Computed values

## Mn5FeAs4 (Cmc21)
PBE results
remark: another spin order may be lower
magnetic moment: 15.4 μB per formula unit

## TaPt12Ag3 (P4/mmm)
r2SCAN results
magnetic moment: 0.00 μB/formula unit